r2SCAN+U gives LiNiF₄ (space group C2/m) a Ni quadrupolar coupling constant CQ (absolute value) of 29.6 MHz and a Ni NQR frequency ν_NQR (highest line) of 15.0 MHz.
r2SCAN predicts that thorium germanate (ThGeO₄) (space group I4₁/a) has a Ge quadrupolar coupling constant CQ (absolute value) of 24.1 MHz, a Ge NQR frequency ν_NQR (highest line) of 4.02 MHz, an electric field gradient (EFG) Vzz at oxygen nuclei of 9.48 ×10²¹ V/m², an asymmetry parameter of the electric field gradient at O of 0.25, an O quadrupolar coupling constant CQ (absolute value) of 5.87 MHz and an O NQR frequency ν_NQR (highest line) of 1.74 MHz.
r2SCAN predicts that ZrNiRhPd (space group Pmmm) has a Ni quadrupolar coupling constant CQ (absolute value) of 5.19 MHz, a Ni NQR frequency ν_NQR (highest line) of 2.82 MHz, an electric field gradient (EFG) Vzz at rhodium nuclei of -8.05 ×10²¹ V/m², an asymmetry parameter of the electric field gradient at Rh of 0.23, an electric field gradient (EFG) Vzz at palladium nuclei of -6.76 ×10²¹ V/m² and an asymmetry parameter of the electric field gradient at Pd of 0.71.
r2SCAN gives MgZnGa₂ (space group Cmcm) a Zn quadrupolar coupling constant CQ (absolute value) of 1.56 MHz, a Zn NQR frequency ν_NQR (highest line) of 0.457 MHz, an electric field gradient (EFG) Vzz at gallium nuclei of -2.64 ×10²¹ V/m², an asymmetry parameter of the electric field gradient at Ga of 0.88, a Ga quadrupolar coupling constant CQ (absolute value) of 10.9 MHz and a Ga NQR frequency ν_NQR (highest line) of 6.13 MHz.
r2SCAN predicts that Ni₂CuGa₂ (space group P4/mbm) has a Cu quadrupolar coupling constant CQ (absolute value) of 5.10 MHz, a Cu NQR frequency ν_NQR (highest line) of 2.55 MHz, an electric field gradient (EFG) Vzz at gallium nuclei of -3.83 ×10²¹ V/m², an asymmetry parameter of the electric field gradient at Ga of 0.06, a Ga quadrupolar coupling constant CQ (absolute value) of 15.8 MHz and a Ga NQR frequency ν_NQR (highest line) of 7.93 MHz.
r2SCAN predicts that Sr₂Mg₄GaSn₃ (space group P4̄m2) has a Ga quadrupolar coupling constant CQ (absolute value) of 43.8 MHz and a Ga NQR frequency ν_NQR (highest line) of 21.9 MHz.
r2SCAN+U predicts that Ni2InSbO6 (space group R3) has a Sb quadrupolar coupling constant CQ (absolute value) of 24.8 MHz and a Sb NQR frequency ν_NQR (highest line) of 7.45 MHz.
r2SCAN predicts that Sm₂EuBeO₅ (space group P2₁/c) has a Be quadrupolar coupling constant CQ (absolute value) of 0.258 MHz and a Be NQR frequency ν_NQR (highest line) of 0.144 MHz.
r2SCAN predicts that NiAsTe (space group Pmn2₁) has a Ni quadrupolar coupling constant CQ (absolute value) of 8.69 MHz, a Ni NQR frequency ν_NQR (highest line) of 4.35 MHz, an electric field gradient (EFG) Vzz at tellurium nuclei of -18.4 ×10²¹ V/m² and an asymmetry parameter of the electric field gradient at Te of 0.73.
r2SCAN+U predicts that CoMnRuO₆ (space group P4₂nm) has a Mn quadrupolar coupling constant CQ (absolute value) of 29.1 MHz, a Mn NQR frequency ν_NQR (highest line) of 8.12 MHz, an electric field gradient (EFG) Vzz at ruthenium nuclei of 19.3 ×10²¹ V/m², an asymmetry parameter of the electric field gradient at Ru of 1, a Ru quadrupolar coupling constant CQ (absolute value) of 215 MHz and a Ru NQR frequency ν_NQR (highest line) of 56.9 MHz.
r2SCAN gives Zr₆In₂ON (space group I4/mmm) an O quadrupolar coupling constant CQ (absolute value) of 2.17 MHz, an O NQR frequency ν_NQR (highest line) of 0.650 MHz, an electric field gradient (EFG) Vzz at nitrogen nuclei of 2.96 ×10²¹ V/m², an asymmetry parameter of the electric field gradient at N of 0.00, a N quadrupolar coupling constant CQ (absolute value) of 1.46 MHz and a N NQR frequency ν_NQR (highest line) of 1.10 MHz.
r2SCAN gives CrNiAl₁₂ (space group Amm2) a Ni quadrupolar coupling constant CQ (absolute value) of 5.55 MHz and a Ni NQR frequency ν_NQR (highest line) of 2.81 MHz.
r2SCAN gives CaNbF₆ (space group C2/m) a Nb quadrupolar coupling constant CQ (absolute value) of 106 MHz and a Nb NQR frequency ν_NQR (highest line) of 17.6 MHz.
r2SCAN+rVV10 gives Rb₃OCl (space group Pnma) a Cl quadrupolar coupling constant CQ (absolute value) of 1.23 MHz and a Cl NQR frequency ν_NQR (highest line) of 0.700 MHz.
r2SCAN+rVV10 gives Cs₄RbKAs₂ (space group P6̄m2) a K quadrupolar coupling constant CQ (absolute value) of 6.00 MHz and a K NQR frequency ν_NQR (highest line) of 3.00 MHz.
r2SCAN gives Hf₂Pd₉Bi (space group P4/mmm) a Bi quadrupolar coupling constant CQ (absolute value) of 140 MHz and a Bi NQR frequency ν_NQR (highest line) of 23.3 MHz.